* MgZrPd2Al2 (space group P-3m1): r2SCAN average atomic basin volume of magnesium from Bader analysis 5.6 Å3, average atomic basin volume of zirconium from Bader analysis 15.3 Å3, average atomic basin volume of palladium from Bader analysis 28.9 Å3, average atomic basin volume of aluminum from Bader analysis 11.3 Å3
* Al8Fe4Er (space group #139), (101) face, top layer ErFe2Al2, then Al: r2SCAN WF 3.96 eV
* strontium rhodium iridium antimonide (Sr$_2$RhIr$_3$Sb$_4$) (space group P$\bar{4}$m2): r2SCAN average net Bader charge per Sr atom 1.42 e, average net Bader charge per Rh atom -0.55 e, average net Bader charge per Ir atom -1.17 e, average net Bader charge per Sb atom 0.30 e
* melt-quenched amorphous SiO$_2$-Ga$_2$O$_3$-ZnO-WO$_3$ (molar ratio 34.5:14.9:28.7:21.8): r2SCAN+rVV10 (remark: a learned potential made the glass; this method failed its lab check; its conductivities tend to be low) Allen–Feldman (AF) thermal conductivity at room temperature 0.556 W m-1 K-1, D$_{th}$ at room temperature 0.271 mm²/s
* Ba$_2$ZnSe$_2$F$_2$ (space group P$\bar{4}$m2): r2SCAN clamped-ion dielectric permittivity ε(∞) 4.57, ε$_{ionic}$ 7.12, RI 2.14, refractive index anisotropy (Δn) 0.226, R (below E$_g$) 0.132, electronic polarisability 21.3 Å³ per formula unit
* Na$_3$AuC$_4$N$_4$ (space group R3c): PET-OMat-S (machine-learned potential) lowest optical phonon frequency at Γ (imaginary shown as negative) -27.05 cm⁻¹
* tantalum carbide (Ta$_4$C$_3$) (space group P6$_3$/mmc): r2SCAN net magnetization 0.00 μ_B/atom
* scandium indium sulfide (ScIn$_2$S$_4$) (space group Imma), aluminum replacing indium (Al$_{\mathrm{In}}$) (4-fold site), substitution level 1/8: PBEsol electronic DOS in a window of about ±0.4 eV centered on the Fermi energy 0.355 states/eV per atom
* silver tin arsenide (AgSn$_2$As$_3$) (space group Cc): r2SCAN+rVV10 density of states at the Fermi level 0.015 per eV per atom
* cubic yttrium(III) oxide, calcium–vacancy complex (Ca$_{\mathrm{Y}}$–v$_{\mathrm{O}}$): HSE06 E$_{bind}$ (> 0 is attractive) for E$_F$ at midgap 0.94 eV, E$_{bind}$ (> 0 is attractive) for E$_F$ at the CBM -0.19 eV, E$_{bind}$ (> 0 is attractive) for neutral pair from neutral constituents 4.10 eV
* barium copper magnesium sulfide (BaCuMg$_2$S$_4$) (space group Cmcm): r2SCAN resistivity–mean free path product along the worst axis 134 ×10⁻¹⁶ Ω m²
* Sr$_2$Ag$_2$NiO$_2$Se$_2$ (space group I4/mmm): r2SCAN bulk modulus B 76 GPa
* melt-quenched amorphous La$_2$O$_3$-doped Al$_2$O$_3$ (13 mol% La$_2$O$_3$): r2SCAN+rVV10 (remark: a learned potential made the glass) mean Born effective charge (BEC) on aluminum atoms 2.73 e, mean Born effective charge (BEC) on lanthanum atoms 3.93 e, mean Born effective charge (BEC) on oxygen atoms -1.92 e
* lanthanum nickel rhodium oxide (La$_2$NiRhO$_6$) (space group P2$_1$/c): r2SCAN+U shifted to the HSE06 gap calculated onset energy in excess of the band gap E$_g$ 0.01 eV, direct optical absorption onset E$_{onset}$ at 10 μm⁻¹ 1.68 eV, direct-transition absorption coefficient α(589 nm) 19 per μm, limiting efficiency of a 0.5-micrometre-thick solar cell based on the direct absorption spectrum 27.9 %
* zirconium titanium nitride (Zr$_2$TiN) (space group Immm): r2SCAN bulk modulus B 148 GPa
* ZnTaO$_3$F (space group P$\bar{1}$), calculated at 300 K: r2SCAN median phonon group velocity (heat-carrying modes, minimum-κ direction) 1.3 km s⁻¹, τ$_{median}$ of heat carriers along the axis of smallest κ 3.2 ps